DFT results

Ag3Sb4S8 (C2/m) by r2SCAN => volume 22.0 A^3/atom
BaAg₂O₂ (I4₁/amd) by r2SCAN => oxygen electric field gradient (Vzz) -6.05 ×10²¹ V/m², EFG asymmetry parameter η at the O site 0.01, O quadrupolar coupling constant CQ (absolute value) 3.74 MHz, highest NQR transition frequency for O 1.12 MHz
LaScB₁₂ (P4/mmm) by r2SCAN => real permittivity ε′ at 633 nm 3.8, imaginary part of the dielectric constant at a wavelength of 633 nm 2.3
film of tetragonal PtS(101) on chalcopyrite CuBS₂(110) by r2SCAN+rVV10 with HSE06 band edges => valence band step from the substrate to the film 0.274 eV, conduction band step from the substrate to the film -0.895 eV
Ni3Ti-type ZrPd₃ by r2SCAN => CIELAB lightness 82, colour parameter a* -3, color parameter b* -1, CIELAB chroma C* 3
NiCu₃Ag₂ (P3̄m1), +2% uniaxial strain along [0001], other dimensions held by PBEsol => frequency of the lowest Γ-point optical mode (negative values denote imaginary frequencies) 45.63 cm^-1
LaFe2PN (Cmcm) by r2SCAN => bulk modulus B 132 GPa
KGe₂VCl₈ (P1̄) by r2SCAN+U+rVV10 => DOS-weighted average of E − E_VBM over occupied V 3d states -2.18 eV, number of electrons in occupied 3p states per Cl atom 5.4, DOS-weighted average of E − E_VBM over occupied Cl 3p states -2.75 eV
FeB-type hafnium monosilicide by r2SCAN => one-dimensional rms displacement of Hf atoms at 0 K 0.028 Å, one-dimensional rms displacement of Si atoms at 0 K 0.044 Å
Bi₆ScNb₃O₁₈ (P1) by r2SCAN => electron effective mass along b 0.66 mₑ, electron effective mass along the a axis 1.3 mₑ
Sr4Cd (Pm-3m) by PBEsol => near-Fermi-level density of states (DOS, window half-width ≈ 0.2 eV) 1.546 states/eV per atom, shear modulus (VRH average) 4.31 GPa, VRH-averaged elastic modulus E 11.83 GPa, elastic tensor component C11 24.99 GPa, elastic tensor component C12 10.63 GPa, elastic tensor component C44 3.02 GPa
TaNi₂Al₅ (100) surface (I4/mmm), 5.9 Å film by r2SCAN => mean nearest-neighbour (NN) spacing 2.464 Å, slab thickness between the outermost nuclei 4.185 Å, shortest interatomic distance 2.316 Å